Task: estimate the r2SCAN + SOC result for negative charge carriers (e⁻) in LiN3Si2 (space group Cmc21).
Answer: 300 K Seebeck coefficient when doped to 1e+18 carriers per cubic centimeter -512 μV/K, 300 K Seebeck coefficient when doped to 1e+19 carriers per cubic centimeter -319 μV/K, 300 K Seebeck coefficient when doped to 1e+20 carriers per cubic centimeter -171 μV/K and 300 K Seebeck coefficient when doped to 1e+21 carriers per cubic centimeter -103 μV/K

Task: estimate the r2SCAN+U + SOC result for negative charge carriers (e⁻) in F6NiSr (space group R-3m).
Answer: 300 K Seebeck coefficient when doped to 1e+18 carriers per cubic centimeter -837 μV/K, 300 K Seebeck coefficient when doped to 1e+19 carriers per cubic centimeter -638 μV/K, 300 K Seebeck coefficient when doped to 1e+20 carriers per cubic centimeter -440 μV/K and 300 K Seebeck coefficient when doped to 1e+21 carriers per cubic centimeter -242 μV/K